Simulation summary

* CeTiO3Br (space group C2/m, no. 12): r2SCAN+U other spins edge below the valence band top 2.57 eV, other spins edge above the conduction band bottom 0.03 eV
* MgFeAlO4 (space group Imma, no. 74): r2SCAN+U shifted to the HSE06 gap refractive index at long wavelengths 1.87, electronic permittivity 3.51, refractive index at 589 nm 1.92, birefringence at long wavelengths 0.031, birefringence at 589 nm 0.036, Abbe number 27
* Ba3BiBr2 (space group Immm, no. 71): r2SCAN+rVV10 volume 39.6 Å³/atom
* cubic perovskite TlMnCl3 (space group Pm-3m): r2SCAN+U+rVV10 formation energy -1.47 eV/atom
* CoBO3 (space group R-3c, no. 167), N_O center, in equilibrium with the host's decomposition products: r2SCAN with HSE06 band edges formation energy with Fermi level in mid gap 3.74 eV
* ferroelectric tin thiohypodiphosphate, 300 K: r2SCAN+rVV10 cubic forces at classical thermal displacements percent of harmonic 16, four phonon percent of heat carrying phonons scattering 19, tunnelling percent of conductivity 28
* Sc2Se2Te (space group Immm, no. 71), (001) in-plane biaxial strain of -0.5%: HSE06 hybrid DFT calculated band gap 1.41 eV
* YHfSb (space group P4/nmm, no. 129): optB88-vdW formation energy -0.74 eV/atom